| Compound | Space group | Case | Method | Result |
|---|---|---|---|---|
| C15H10BBrF2N2 | #2 | - | r2SCAN+rVV10 | field gradient Vzz (B) 0.26 ×10²¹ V/m²; field gradient's asymmetry (B) 0.74; quadrupole coupling size (B) 0.259 MHz; highest NQR line (B) 0.141 MHz; field gradient Vzz (Br) 73.1 ×10²¹ V/m²; field gradient's asymmetry (Br) 0.10 |
| RbLiSnCl6 | #149 | +1.6% (0001) biaxial strain | HSE06 | volume 31.2 Å³ per atom |
| Ni5GaAs | #123 | - | r2SCAN | shear modulus 85.1 GPa; Young's modulus 222 GPa; Poisson ratio 0.31; density 8.73 g/cm³; hydrostatic bulk modulus 190 GPa; universal anisotropy index 0.41 |
| La2RhPd3Ge4 | #115 | - | r2SCAN | wavelength (dip in reflectance) 400 nm; reflectance (dip in reflectance) 34 % |